Computed values

With rigid-ion Morse (force field), we obtain for Zn3CaO4 (space group P-4m2, tetragonal) a lowest optical phonon frequency at Γ (imaginary shown as negative) of 71.67 1/cm. Calculations on LaLiO2 (space group R-3m, rhombohedral) with HSE06 hybrid DFT yield a V/N of 14.3 Å^3/atom. With r2SCAN meta-GGA, we obtain for Pt3V2Se8 (space group Pbam) a valence-band separation E_v1 − E_v2 of 0.00 eV. With r2SCAN meta-GGA, we obtain for Ca2LaRhO6 (space group P21/c) a bulk modulus divided by modulus of rigidity of 2.52, a compressional wave velocity of 6.09 km/s, a transverse sound velocity of 3.10 km/s, a mean sound speed of 3.48 km/s, a Debye temperature (Θ_D) of 434 K and a minimum lattice thermal conductivity of 1.2 W/m·K. Calculations on HgRb2Se2 (space group C2/m, monoclinic) (with the lattice vectors of Cs2HgSe2) with HSE06 hybrid DFT yield a calculated VBM–CBM gap of 2.33 eV. Calculations on Ta7Cu24PSe32 (space group P-43m, cubic) with HSEsol yield a formation enthalpy of -0.58 eV atom⁻¹. Calculations on Sr2OIBr (space group Ima2, orthorhombic) (biaxially strained by +1.5% in the (100) plane, cell otherwise fixed) with HSE06 hybrid DFT yield a calculated VBM–CBM gap of 4.61 eV. Calculations on GaTlZnSe2Te2 (space group C2, monoclinic) with r2SCAN meta-GGA yield a calculated minimum direct band gap of 0.695 eV. Calculations on the 121Sb Mössbauer spectrum of In2Ba3Sb4 (space group Pnnm, orthorhombic) with r²SCAN+rVV10 yield an average Mössbauer isomer shift (IS) referenced to InSb of 0.43 mm/s. Calculations on baddeleyite titania with r²SCAN+rVV10 yield a total magnetic moment per atom of 0.00 μ_B/atom. Calculations on Bi2CuSr (space group I4/mmm, tetragonal) with r²SCAN+rVV10 yield a PDOS(E_F) of strontium 4d orbitals per eV per atom of Sr of 0.35, a PDOS(E_F) of copper 3d orbitals per eV per atom of Cu of 0.18, a PDOS(E_F) of bismuth 6s orbitals per eV per atom of Bi of 0.015 and a PDOS(E_F) of bismuth 6p orbitals per eV per atom of Bi of 0.60. Calculations on Cr4AlAgS8 (space group F-43m, cubic) with r2SCAN meta-GGA yield an average atomic basin volume of silver from Bader analysis of 20.4 Å3, an average atomic basin volume of aluminum from Bader analysis of 5.7 Å3, an average atomic basin volume of chromium from Bader analysis of 9.8 Å3 and an average atomic basin volume of sulfur from Bader analysis of 23.9 Å3.